Q: What does r²SCAN give for triclinic Br₂F₄RuTl₂ (space group P1̄)?
A: The formation energy per atom is -1.6 eV per atom.

Task: estimate the r²SCAN result for triclinic AgO₈P₂Pt (space group P1̄).
Answer: K0 32 GPa

Task: estimate the HSE06 + SOC result for monoclinic BaP₃ (space group C2/m).
Answer: undoped thermopower at 600 K with ∇T along the direction of best electrical conduction -347 μV K⁻¹, undoped thermopower at 900 K with ∇T along the direction of best electrical conduction -337 μV K⁻¹, undoped Seebeck coefficient along the second-best conducting direction at 600 K -587 μV K⁻¹, undoped Seebeck coefficient along the second-best conducting direction at 900 K -394 μV K⁻¹, intrinsic thermopower along the third most conductive direction at 600 K -411 μV K⁻¹ and intrinsic thermopower along the third most conductive direction at 900 K -282 μV K⁻¹

Task: estimate the r²SCAN+D3(BJ) result for V2S5 (space group P21/m) (+1% uniaxial strain along [010], other dimensions held).
Answer: density of states within about 0.4 eV of the Fermi energy 0.183 states/eV per atom

Q: What does r²SCAN give for K2Ca4Si8O21 (space group P-1)?
A: The Pugh ratio (K/G) is 1.75, the longitudinal sound velocity is 6.79 km s⁻¹, the transverse wave speed cT is 3.87 km s⁻¹, the Debye velocity is 4.30 km s⁻¹, the ΘD is 534 K and the κ_min is 1.4 W m-1 K-1.

Task: estimate the r²SCAN result for tetragonal Bi₃GaZr₂ (space group P4̄m2).
Answer: bare conduction-electron plasma energy Ep 3.80 eV, smallest principal value of unscreened ħω_p 2.08 eV, lowest bulk plasmon energy 16.01 eV, fraction of incident sunlight absorbed by an opaque specimen 47 %, light transmittance τv of a 10 nm layer 18 % and hyperbolic bandwidth 0.00 eV

Q: What does r²SCAN+U give for monoclinic FFe₃NiO₅ (space group C2)?
A: The maximum on-site magnetic moment is 3.88 μB, the saturation magnetization is 0.00 T and the ferromagnetic stabilization energy relative to the lowest competing magnetic order is -198 meV per magnetic atom.

Q: What does r²SCAN give for orthorhombic CoMn₂Sb (space group Imm2)?
A: The ρ × λ (worst axis) is 33.3 ×10⁻¹⁶ Ω m².

Q: What does r²SCAN+rVV10 give for a substitutionally disordered alloy of Mg₀.₈₈₆Cd₀.₁₁₄Se (space group P6₃mc)?
A: The average cadmium–selenium nearest-neighbour (NN) separation is 2.64 angstrom and the average magnesium–selenium nearest-neighbour (NN) separation is 2.57 angstrom.

Q: What does r²SCAN+rVV10 give for monoclinic Cs₂NpS₄Sn (space group P2/m)?
A: The atomic volume is 30 Å3/atom.

Task: estimate the r²SCAN shifted to the HSE06 gap result for orthorhombic CdGaNO (space group Pca2₁).
Answer: static index of refraction (electronic only) 2.25, high-frequency dielectric constant ε∞ 5.06, index of refraction n for 589 nm light 2.44, birefringence in the long-wavelength limit 0.014, birefringence Δn at 589 nm 0.195 and direct absorption onset at α = 1 μm⁻¹ 1.67 eV

Task: estimate the PET-OMat-S (machine-learned potential) result for tetragonal P₂TaV₃ (space group I4mm).
Answer: softest optical mode frequency at q = 0 (negative if unstable) 118.1 1/cm

Task: estimate the r²SCAN result for the (221) surface of cubic HfZn (space group Pm3̄m).
Answer: work function Φ 4.0 eV

Task: estimate the r²SCAN+rVV10 result for CuMnFeTe3 (space group P21/m).
Answer: Mn quadrupolar coupling magnitude 12.5 MHz, highest pure quadrupole resonance frequency of manganese 3.73 MHz, Vzz(Fe) -2.01 ×10²¹ V/m² and Fe-site field-gradient asymmetry parameter 0.71

Q: What does r²SCAN give for rhombohedral AuPd₈Y₃ (space group R3m)?
A: The formation energy per atom is -0.8 eV per atom.

Q: What does r²SCAN+rVV10 give for cubic AgBi₅Te₈ (space group F4̄3m)?
A: The frequency of the highest phonon mode is 146 1/cm, the highest LO phonon frequency at Γ is 144 1/cm, the average phonon frequency ⟨ω⟩ is 79 1/cm, the Debye temperature from the first moment of the phonon density of states is 152 K, the max. phononic bandgap width is 8 1/cm and the zero-point energy is 14.7 meV per atom.

Q: What does HSE give for orthorhombic BrIO₂V₂ (space group Pmm2)?
A: The calculated bandgap is 1.6 eV.

Task: estimate the r²SCAN+rVV10 with HSE06 band edges result for the PdCoO₂(0001) (R3̄m)/TmOI(001) (P4/nmm) contact, lattice match 2 (remark: this method failed a lab check: a barrier's change between two metals on one substrate; 4f levels left out).
Answer: n-type Schottky barrier 1.14 eV and p-type Schottky barrier 2.88 eV

Task: estimate the r²SCAN result for the (101̄0) surface of hexagonal AuSiTh (space group P6̄m2) (outermost layer a half layer of Au, subsurface Th).
Answer: work function Φ 4.1 eV

Task: estimate the r²SCAN+rVV10 with HSE06 band edges result for the BaHCl(101) (P4/nmm)/Ge(110) (Fd3̄m) heterojunction, lattice match 2.
Answer: hole barrier from BaHCl into Ge -3.02 eV and electron barrier from Ge into BaHCl 0.741 eV

Q: What does r²SCAN give for Hf₀.₅Ti₀.₃₃W₀.₁₇Ox glass (remark: a learned potential made the glass)?
A: The ε(0) is 19.7.

Q: What does r²SCAN+U give for trigonal Mn₂Nb₂O₉Zn₂ (space group P3̄c1)?
A: The shear modulus G is 52.0 GPa, the Young's modulus E is 140 GPa, the Poisson ratio (ν) is 0.34, the ρ is 5.55 g cm⁻³, the incompressibility K is 149 GPa and the universal anisotropy is 0.69.

Task: estimate the r²SCAN result for cubic Laves phase Fe₂Yb (space group Fd3̄m).
Answer: shear modulus G 34.6 GPa, Young's modulus E 89.4 GPa, Poisson ratio (ν) 0.29, ρ 9.48 g cm⁻³, incompressibility K 71.4 GPa and universal anisotropy 0.05

Q: What does r²SCAN with HSE06 band edges give for a nitrogen-on-sulfur substitution in tetragonal Mg₂S₄SeZn₃ (space group I4̄m2) (4f position, fractional coordinates 0, 0.5, 0.64)?
A: The emission linewidth at 300 K for electron capture by the 0 charge state is 0.41 eV.